Calculated properties

compound; symmetry; theory; result
Rb3Tl4I7; R3, rhombohedral; r²SCAN; "unit-cell volume (hexagonal axes) 1959 Å³; number of formula units Z 3"
PtCu4Au5; P4/mmm, tetragonal; r²SCAN; "unit cell volume 148.7 Å³; number of atoms in the cell 10; volume per atom 14.87 Å³"
K2TaNbO6; Amm2, orthorhombic; GGA-PBEsol; "cell volume V 255.0 Å³; number of formula units Z 2"
Sc2TcAg; P4/mmm, tetragonal; r²SCAN; "unit cell volume 73.44 Å³; number of formula units Z 1"
LaTlSSe; R3m, rhombohedral; GGA-PBEsol; "conventional cell volume (hexagonal axes, Z = 3) 353.2 Å³; volume per atom 29.43 Å³"
TaWTe4; Cm; PBE+D3(BJ); volume of the conventional unit cell (Z = 2) 295.8 Å³
α-TiNI; Pmmn, orthorhombic; rev-vdW-DF2; "cell volume V 125.0 Å³; number of atoms in the cell 6"
InGaZnO4; R3m, rhombohedral; MACE-MPA-0 (machine-learned potential); "unit-cell volume (hexagonal axes) 256.4 Å³; number of atoms in the cell 21; volume per atom 12.21 Å³"
Mg2Be4GaAl3N8; P-3m1, trigonal; r²SCAN; "conventional cell volume 321.8 Å³; number of atoms in the cell 36"
Cu(BF4)F; C2/m, monoclinic; r2SCAN+U+rVV10; conventional cell volume (Z = 4) 350.3 Å³
Ir4GeSi; P4mm, tetragonal; vdW-DF3-opt2; "cell volume V 88.93 Å³; number of formula units Z 1"
AuInPd; F-43m; rSCAN; "volume of the unit cell 250.1 Å³; number of atoms in the cell 12"